Simulation summary

Pd8ZnAl2 in C2/m was studied in r²SCAN, where its electric field gradient Vzz at Zn equals -2.88 ×10²¹ V/m², its EFG asymmetry parameter η at the Zn site equals 0.28, its Zn quadrupolar coupling constant CQ (absolute value) equals 8.48 MHz, its highest nuclear quadrupole resonance frequency of zinc equals 2.51 MHz, its electric field gradient Vzz at Al equals -1.09 ×10²¹ V/m² and its EFG asymmetry parameter η at the Al site equals 0.48.
A F atom occupying an O lattice site in Pb3GeO5 in P21 (at (0.12, 0.69, 0.89), Wyckoff 2a) was studied in r²SCAN with HSE06 band edges, where its trap level Et − Ev (+/−) equals 2.84 eV and its trap depth Ec − Et (+/−) equals 0.46 eV.
Within r²SCAN+rVV10, C15H17CuN5O in P21 is found to have an effective mass of electrons of 7.90 m₀.
a-CoZrB (atomic ratio Co:Zr:B = 71:9:20) was studied in r²SCAN (remark: a learned potential made the glass), where its dens. equals 8.087 g/cm^3 and its formation energy E_f equals -0.050 eV atom⁻¹.
MgLa2HfO6 in R-3 (using the MgLa2GeO6 cell parameters) was studied in RS-DDH, where its calculated electronic band gap equals 6.91 eV.
MgCdTe2 in Cm was studied in r²SCAN+rVV10, where its electron effective mass along the b axis equals 0.16 m₀, its effective electron mass at 3° to the ab-plane normal equals 0.17 m₀ and its electron effective mass at 3° from the a axis equals 0.18 m₀.
GaCrMoO6 in P42nm was studied in r²SCAN+U, where its hole effective mass in the ab plane equals 4.2 m₀ and its hole effective mass along the c axis equals 17 m₀.
Within r²SCAN, Cu3V4Te8 in R3m is found to have a magnetic moment of 0.53 μB per atom.
Within r²SCAN, Nd6Si4S17 in P-1 is found to have a Pugh's ratio B/G of 2.76, a longitudinal sound velocity vL of 4.38 km s⁻¹, a shear sound velocity of 2.17 km s⁻¹, a Debye sound velocity vD of 2.43 km s⁻¹, a characteristic Debye temperature Θ of 253 K and a minimum lattice thermal conductivity κ_min of 0.59 W/m-K.
Within HSE06 + SOC, free holes in Cu2Al2SeS3 in C2 is found to have a Seebeck coefficient at 600 K and a carrier concentration of 1e+18 cm⁻³ of 678 μV/K, a Seebeck coefficient at 600 K and a carrier concentration of 1e+19 cm⁻³ of 481 μV/K, a Seebeck coefficient at 600 K and a carrier concentration of 1e+20 cm⁻³ of 296 μV/K and a Seebeck coefficient at 600 K and a carrier concentration of 1e+21 cm⁻³ of 158 μV/K.
Within rVV10, 2H-TaS2 in P63/mmc is found to have a calculated electronic band gap of 0.00 eV.
Within r²SCAN+rVV10, anti-CdCl2-type Y2C is found to have a minimum yttrium–carbon bond distance d_min of 2.48 Å.
Ti4CuAuN2 in P-6m2 was studied in r²SCAN (remark: metallic, and in good metals electrons carry most of the heat), where its longitudinal sound velocity vL equals 5.95 km s⁻¹, its shear sound velocity equals 3.04 km s⁻¹, its Debye sound velocity vD equals 3.41 km s⁻¹, its characteristic Debye temperature Θ equals 433 K and its minimum lattice thermal conductivity κ_min equals 1.2 W/m-K.
Within PET-OMat-S (machine-learned potential), a (11-20)-oriented TaTiSi2 surface in R-3m (5.4 Å thick film) is found to have an E_surf of 1.79 J/m^2.
Within r²SCAN, Hf3Mo2Pt in P-3m1 is found to have a C_abs/V of a small sphere in water (400–700 nm) of 14 μm²/μm³ and a C_abs/V of a small sphere in water (700–1350 nm) of 4.4 μm²/μm³.
Heusler Cu2TiIn in Fm-3m (gap: HSE06) was studied in r²SCAN, with independent particles, where its film thickness required to reach an optical density of 3 at 193 nm equals 47 nm, its n_film(193 nm) equals 1.15 and its extinction coefficient k of the film at 193 nm equals 2.36.
Ti2Nb3Co5 in P4/mmm was studied in r²SCAN, where its DOS within ~0.2 eV of EF equals 0.780 states/eV per atom, its G_VRH equals 74.80 GPa, its modulus of elasticity (Hill average) equals 200.7 GPa, its elastic constant C11 equals 337.1 GPa, its elastic constant C12 equals 135.0 GPa and its elastic constant C13 equals 157.5 GPa.
LiNiGeO4 in Imma was studied in r²SCAN+U shifted to the HSE06 gap, where its refractive index in the long-wavelength limit equals 2.18, its high-frequency dielectric constant ε∞ equals 4.73, its index of refraction at 589 nm equals 2.47, its Δn (long-wavelength limit) equals 0.198, its optical anisotropy Δn (589 nm) equals 0.122 and its direct absorption onset at α = 1 μm⁻¹ equals 2.43 eV.
K2MnBr5 in I4mm was studied in r²SCAN+U+rVV10, where its n-type DOS effective mass equals 2.4 m₀, its effective density of states for electrons at T = 300 K equals 9.1e+19 cm^-3, its energy distance to the next-lowest conduction band with the same spin orientation equals 3.99 eV, its energy distance to the bottom of the conduction band of opposite spin equals 2.72 eV, its mh* equals 1.2 m₀ and its density of states effective mass of holes equals 2.8 m₀.
Within SCAN+rVV10, Tl substituting for In in Rb2NaInI4 in P2/m (1 in 4) (remark: doubtful: it includes the strain energy of another functional's geometry) is found to have an energy of substitution of -0.42 eV.
La12Co5Zn in Immm was studied in r²SCAN, where its DOS at EF equals 0.69 per eV per atom.
Within r²SCAN, CsRbSiO3 in C2/m is found to have an energy above hull (E_hull) of 16 meV atom⁻¹, a cohesive energy per atom of 4.91 eV atom⁻¹ and a crystallographic density Dx of 4.16 g/cm^3.
CsLiCdTe2 in I-4m2 was studied in r²SCAN+rVV10, where its E_form equals -1.07 eV atom⁻¹.
α-Ta5Si3 in I4/mcm was studied in r²SCAN, where its average frequency weighted by the Ta partial VDOS equals 141 cm-1 and its average frequency weighted by the Si partial VDOS equals 338 cm-1.
RbThS2F in P21/m was studied in r²SCAN+rVV10, where its cell volume per atom equals 28.5 Å^3/atom.
Within PET-OMat-S (machine-learned potential), GeSi5 in I-4m2 is found to have a cell volume per atom of 20.9 Å^3/atom.
LaRhSbO in P4/nmm was studied in r²SCAN, where its E_form equals -2.05 eV atom⁻¹.
La4NiIr3 in Pmm2 was studied in r²SCAN, where its La-5d N(EF) per eV per La atom equals 0.41, its La-4f N(EF) per eV per La atom equals 0.046, its Ni-3d N(EF) per eV per Ni atom equals 0.33 and its Ir-5d N(EF) per eV per Ir atom equals 0.18.
Within r²SCAN+rVV10, the CuAu (101)/C40-type TaSi2 (11−21) interface is found to have an ideal work of separation (W_sep) of 2.78 J/m^2, a W_adh (upper limit 2 × metal surface energy) of 2.78 J/m^2, a wetting angle θ of 12 ° and a metal–substrate distance of 1.86 Å.
Within r²SCAN, the (321) surface of Ba2Pt3Ge5 in Ibam is found to have an E_surf of 0.78 J/m^2.
Within r²SCAN+rVV10, the (210) surface of Ga3AlSb4 in P-43m (ending in Al (out of GaAl) over half a plane of Sb, half a plane of Ga and 2 Sb, from the bulk band edges) is found to have a CBM depth below vacuum of 3.86 eV.
Within r²SCAN, Ta2NbAsP2 in Amm2 is found to have a lowest zone-centre optic mode frequency (negative when imaginary) of 132.8 cm-1.